Computed values

WTaSi$_{2}$C$_{4}$ in P3m1, #156 was studied in PBEsol, where its conventional cell volume equals 93.77 Å³ and its number of atoms in the cell equals 8.
TaRh3Co3Al in Amm2 was studied in PBEsol, where its conventional cell volume equals 203.0 Å³ and its number of atoms in the cell equals 16.
AuAlCl$_{4}$ in C2/m, #12 was studied in PET-OMAD-S+D3(BJ) (machine-learned potential), where its conventional cell volume equals 255.0 Å³, its number of formula units Z equals 2 and its volume per atom equals 21.25 Å³.
Cu2Mn3V(PO4)6 in P1 was studied in r2SCAN+U, where its conventional cell volume (Z = 1) equals 425.5 Å³.
Within PBE, Na2AuNbO4 in P-6m2 is found to have a conventional cell volume of 123.7 Å³, a number of atoms in the cell of 8 and a volume per atom of 15.47 Å³.
MgZrN$_{2}$ in R$\bar{3}$m, #166 was studied in PBE, where its conventional cell volume (hexagonal axes) equals 139.1 Å³ and its number of formula units Z equals 3.
Within r2SCAN, Ag$_{2}$InGaO$_{4}$ in P$\bar{3}$m1, #164 is found to have a conventional cell volume of 106.6 Å³ and a number of formula units Z of 1.
Within SevenNet-0+D3(BJ) (machine-learned potential), zincblende GaN is found to have a conventional cell volume of 92.15 Å³ and a number of formula units Z of 4.
Within r2SCAN+rVV10, CsPb$_{2}$F$_{5}$ in I4/mmm, #139 is found to have a conventional cell volume (Z = 2) of 297.4 Å³ and a volume per atom of 18.59 Å³.
Within optB86b-vdW, NbTe$_{4}$ in P4/mcc, #124 is found to have a conventional cell volume (10 atoms) of 293.6 Å³ and a volume per atom of 29.36 Å³.
Within PBEsol, Pb$_{3}$Ge$_{3}$Si$_{2}$ in R3m, #160 is found to have a conventional cell volume (hexagonal axes) of 644.9 Å³ and a number of formula units Z of 3.
Ca$_{5}$Sm$_{2}$Rh in C2/m, #12 was studied in PBEsol, where its conventional cell volume (32 atoms) equals 1152 Å³ and its volume per atom equals 36.00 Å³.
TaRu2Be in Fm-3m was studied in r2SCAN, where its conventional cell volume (16 atoms) equals 216.3 Å³.
Mn$_{7}$ZnN$_{2}$ in P4/mmm, #123 was studied in r2SCAN+rVV10, where its conventional cell volume (Z = 1) equals 120.0 Å³ and its volume per atom equals 12.00 Å³.
Within MACE-MPA-0 (machine-learned potential), Ti$_{2}$NbCN$_{2}$ in Imm2, #44 is found to have a conventional cell volume (Z = 2) of 120.8 Å³.
cubic Laves phase ScFe$_{2}$ was studied in r2SCAN, where its conventional cell volume (24 atoms) equals 349.0 Å³ and its volume per atom equals 14.54 Å³.
MgSnN$_{2}$ in Pna2$_{1}$, #33 was studied in r2SCAN, where its conventional cell volume (Z = 4) equals 222.7 Å³.
Within SevenNet-l3i5 (machine-learned potential), BaMoWO6 in P-31m is found to have a conventional cell volume (18 atoms) of 291.7 Å³.
Within PET-MAD-S 1.6 (machine-learned potential), HfTaWC$_{3}$ in C2/c, #15 is found to have a conventional cell volume (Z = 4) of 268.1 Å³.
Within SevenNet-0 (machine-learned potential), A15 V$_{3}$Ga is found to have a conventional cell volume (8 atoms) of 109.8 Å³.
Within r2SCAN, Mg$_{3}$GaO$_{2}$ in P6$_{3}$/mmc, #194 is found to have a conventional cell volume of 146.9 Å³, a number of formula units Z of 2 and a volume per atom of 12.24 Å³.
SrCo$_{4}$C in Pnma, #62 was studied in PBE, where its conventional cell volume (Z = 4) equals 313.7 Å³ and its volume per atom equals 13.07 Å³.
CdIr$_{2}$Ge$_{2}$ in I4/mmm, #139 was studied in LDA, where its conventional cell volume (10 atoms) equals 169.0 Å³ and its volume per atom equals 16.90 Å³.
CsGe$_{3}$As$_{3}$ in Pnma, #62 was studied in r2SCAN+rVV10, where its conventional cell volume equals 762.2 Å³ and its number of formula units Z equals 4.